{"formula": "CaCN2", "sg": "No. 166", "expt.": "formation enthalpy -350.6 kJ/mol (F5_1, 298 K)", "xc": "HSE06 hybrid DFT", "formation energy [eV/atom]": -0.90}
{"formula": "IrCoHf2", "sg": "No. 123", "xc": "r2SCAN meta-GGA", "formation energy [eV/atom]": -0.71}
{"formula": "Bi4O6S4", "sg": "No. 5", "xc": "r2SCAN+rVV10", "formation energy [eV/atom]": -1.12}
{"formula": "Ca2AlBiO6", "sg": "I4/m", "xc": "HSE06 hybrid DFT", "formation energy [eV/atom]": -2.30}
{"formula": "ordered Hg0.5Zn0.5S0.5Te0.5", "sg": "No. 160", "xc": "HSE06 hybrid DFT", "formation energy [eV/atom]": -0.46}
{"formula": "UCaNa2O4", "sg": "No. 10", "xc": "r2SCAN+U", "formation energy [eV/atom]": -2.83}
{"formula": "Rh3Zn", "sg": "No. 139", "xc": "HSE06 hybrid DFT", "formation energy [eV/atom]": -0.26}
{"formula": "InSe3", "sg": "No. 1", "xc": "PET-OMat-S+D3(BJ) (machine-learned potential)", "formation energy [eV/atom]": -0.25}
{"formula": "ordered Cd0.125Mg0.375Zn0.5Se", "sg": "No. 156", "xc": "r2SCAN meta-GGA", "formation energy [eV/atom]": -1.05}
{"formula": "LiPb2YSe4", "sg": "P2/m", "xc": "r2SCAN+rVV10", "formation energy [eV/atom]": -1.26}
{"formula": "Zn3Mo6GeN2", "sg": "No. 155", "xc": "r2SCAN meta-GGA", "formation energy [eV/atom]": -0.15}
{"formula": "SbPO4", "sg": "No. 63", "xc": "HSE06 hybrid DFT", "remark": "doubtful: it includes the strain energy of another functional's geometry", "formation energy [eV/atom]": -1.95}
{"formula": "CsMn2InCl6", "sg": "C2/c", "xc": "r2SCAN+U+rVV10", "formation energy [eV/atom]": -1.58}
{"formula": "ordered Cs0.5K0.5AuF4", "sg": "No. 44", "xc": "r2SCAN meta-GGA", "formation energy [eV/atom]": -1.94}
{"formula": "Bi6ZnP2O14F2", "sg": "C2/c", "xc": "r2SCAN meta-GGA", "formation energy [eV/atom]": -1.79}
{"formula": "Zr2TiRh3", "sg": "P4/mmm", "xc": "r2SCAN+SOC", "formation energy [eV/atom]": -0.80}
{"formula": "Cs2LiCr3F12", "sg": "R-3m", "xc": "r2SCAN+U", "formation energy [eV/atom]": -3.13}
{"formula": "RuZr4Hf", "sg": "No. 12", "xc": "r2SCAN meta-GGA", "formation energy [eV/atom]": -0.21}
{"formula": "Co3Mo2Nb", "sg": "No. 187", "xc": "r2SCAN meta-GGA", "remark": "doubtful: it includes the strain energy of another functional's geometry", "formation energy [eV/atom]": 0.34}
{"formula": "In3MgBa2", "sg": "No. 8", "xc": "MS-PBEl", "remark": "doubtful: it includes the strain energy of another functional's geometry", "formation energy [eV/atom]": -0.47}
{"formula": "Ir7Lu4Ge6", "sg": "No. 229", "xc": "r2SCAN meta-GGA", "formation energy [eV/atom]": -0.94}
{"formula": "ordered SnSe0.625S0.125Te0.25", "sg": "No. 22", "xc": "r2SCAN meta-GGA", "formation energy [eV/atom]": -0.35}
{"formula": "BiZnBa2Sb", "sg": "No. 11", "xc": "r2SCAN+rVV10", "formation energy [eV/atom]": -0.97}
{"formula": "Mo0.381Cr0.619Si2", "sg": "P6222", "case": "random alloy", "xc": "r2SCAN meta-GGA", "formation energy [eV/atom]": -0.30}
{"formula": "CdAg2GeTe4", "sg": "No. 82", "xc": "r2SCAN meta-GGA", "formation energy [eV/atom]": -0.21}
{"formula": "HgB4N4", "sg": "No. 187", "xc": "r2SCAN meta-GGA", "formation energy [eV/atom]": -1.19}
{"formula": "monoclinic ReO2", "sg": "P21/c", "expt.": "formation enthalpy -432.6 kJ/mol (monoclinic, 298 K)", "xc": "r2SCAN meta-GGA", "formation energy [eV/atom]": -1.56}
{"formula": "AlZn3Sc2", "sg": "No. 8", "xc": "PET-OMAD-S (machine-learned potential)", "formation energy [eV/atom]": -0.42}
{"formula": "Al3IrCa3Ge2", "sg": "No. 189", "xc": "r2SCAN meta-GGA", "formation energy [eV/atom]": -0.70}
{"formula": "Cu2TlKCl4", "sg": "No. 23", "xc": "DFT (PBEsol)", "formation energy [eV/atom]": -0.96}
{"formula": "Cd2MgCl6", "sg": "No. 12", "xc": "r2SCAN+rVV10", "formation energy [eV/atom]": -1.69}
{"formula": "MgInGaSe4", "sg": "I-4", "xc": "r2SCAN+rVV10", "formation energy [eV/atom]": -0.92}